{"formula": "Y₆NiSi₂", "sg": "P-62m", "xc": "OFR2", "cell volume (Z = 1) [Å³]": 217.2}
{"formula": "CsRbLi₃Br₅", "sg": "Cm", "xc": "PET-OMat-S+D3(BJ) (machine-learned potential)", "cell volume [Å³]": 583.4, "number of formula units Z": 2, "volume per atom [Å³]": 29.17}
{"formula": "InGaN₂", "sg": "Cm", "xc": "PBEsol", "volume of the conventional unit cell (24 atoms) [Å³]": 318.4, "volume per atom [Å³]": 13.27}
{"formula": "ScMgIrPt", "sg": "P4mm", "xc": "r2SCAN", "volume of the conventional unit cell [Å³]": 64.20, "number of formula units Z": 1}
{"formula": "Ba₃AcMnFeTi₂O₁₂", "sg": "I4₁/amd", "xc": "r2SCAN", "unit cell volume [Å³]": 2006, "number of atoms in the cell": 160}
{"formula": "HfCuAl2", "sg": "P4/mmm", "xc": "r2SCAN", "unit-cell volume [Å³]": 63.31, "number of atoms in the cell": 4}
{"formula": "Sb₂GaN₂As", "sg": "P3m1", "xc": "PET-OMat-S (machine-learned potential)", "conventional cell volume [Å³]": 117.3, "number of atoms in the cell": 6}
{"formula": "PbSnO₃ (lead metastannate)", "sg": "Amm2", "xc": "PBEsol", "conventional cell volume (10 atoms) [Å³]": 141.7}
{"formula": "orthorhombic LuFeO₃", "sg": "Pnma", "xc": "AM05", "unit cell volume (Z = 4) [Å³]": 215.0}
{"formula": "Sr₃Ir", "sg": "Cmcm", "xc": "r²SCAN+rVV10", "volume of the unit cell [Å³]": 572.2, "number of formula units Z": 4, "volume per atom [Å³]": 35.76}
{"formula": "Ti₄CoHg₃", "sg": "P4/mmm", "xc": "r²SCAN+rVV10", "cell volume [Å³]": 137.2, "number of atoms in the cell": 8}
{"formula": "Co₂WMoO₈", "sg": "C2/m", "xc": "PBE+U", "unit cell volume [Å³]": 664.8, "number of formula units Z": 4}
{"formula": "HfZrO₄ (HZO)", "sg": "Pc", "xc": "HSE06", "unit cell volume [Å³]": 134.5, "number of atoms in the cell": 12}
{"formula": "InP (indium phosphide)", "xc": "vdW-DF-cx", "unit cell volume [Å³]": 208.9, "number of formula units Z": 4}
{"formula": "SnS₂ (tin disulfide)", "sg": "P6₃/mmc", "xc": "r²SCAN+rVV10", "cell volume V (6 atoms) [Å³]": 136.8}
{"formula": "Sn2SBr2", "sg": "R-3m", "xc": "r²SCAN+rVV10", "unit cell volume (hexagonal axes) [Å³]": 445.0, "number of formula units Z": 3, "volume per atom [Å³]": 29.67}